Simulation summary

Formula, Space group, Method, Remark, Result
AlB5N4As2, Cm, PET-OMAD-S (machine-learned potential), -, cell volume V 288.8 Å³; number of atoms in the cell 24; volume per atom 12.03 Å³
Pt5SSe8Te, P3m1, rev-vdW-DF2, -, cell volume V 309.7 Å³; number of formula units Z 1
FePtNi2, Pmmm, DFT-LDA, -, cell volume V 46.40 Å³; number of formula units Z 1
alpha-LiGaO2, -, MACE-MPA-0 (machine-learned potential), -, "cell volume V (hexagonal axes, 12 atoms) 109.0 Å³"
Zn5Te4Se, Imm2, r²SCAN+rVV10, -, cell volume V 538.0 Å³; number of formula units Z 2
MgY4Te5, I4/m, GGA-PBEsol, -, cell volume V (20 atoms) 554.4 Å³
RbZn4P2Bi, R-3m, SOGGA, -, "cell volume V (hexagonal axes, Z = 3) 539.8 Å³"
Co2WN3, Cm, r²SCAN, -, cell volume V 272.9 Å³; number of formula units Z 4
Sr3Ag, Cmcm, r²SCAN, -, cell volume V 692.0 Å³; number of formula units Z 4; volume per atom 43.25 Å³
chalcopyrite BeCN2, -, MS0, -, cell volume V (Z = 4) 97.35 Å³
Rb2Ga2P2S9, Pmn2_1, r²SCAN+rVV10, -, cell volume V 805.8 Å³; number of atoms in the cell 30
Cs2RbBi, P6_3/mmc, r²SCAN+rVV10, -, cell volume V 431.4 Å³; number of atoms in the cell 8; volume per atom 53.92 Å³
WPt, Pmma, r²SCAN, -, cell volume V (4 atoms) 61.25 Å³
Rh2TiGe, I4/mmm, r²SCAN, -, cell volume V 112.6 Å³; number of formula units Z 2; volume per atom 14.08 Å³
NbMo3, R-3m, GGA-PBEsol, -, "cell volume V (hexagonal axes, 12 atoms) 189.0 Å³"
chalcopyrite CuAlS2, I-42d, RPBE, -, cell volume V (Z = 4) 310.1 Å³
Li4GeO4, P-1, r²SCAN, -, cell volume V 175.9 Å³; number of formula units Z 2
AlGe3N5, P2_1, HSE, -, cell volume V (36 atoms) 438.8 Å³
Hf5WZn2, I4/mmm, DFT-LDA, doubtful: it relaxed to a cell whose proportions differ from the given one's by over 8%, cell volume V 285.7 Å³; number of atoms in the cell 16
Y2PdPt9, P4/mmm, r²SCAN, -, cell volume V (Z = 1) 198.5 Å³; volume per atom 16.54 Å³
AlGa3S6, Cm, GGA-PBEsol, -, cell volume V 482.4 Å³; number of formula units Z 2
Cs5AuI4, I4/mmm, DFT-LDA, -, cell volume V (Z = 2) 1005 Å³
NbWV2O8, Pmmm, MACE-MPA-0 (machine-learned potential), -, cell volume V 139.2 Å³; number of atoms in the cell 12
Cs2NaPuF6, Fm-3m, r²SCAN, -, cell volume V 774.4 Å³; number of atoms in the cell 40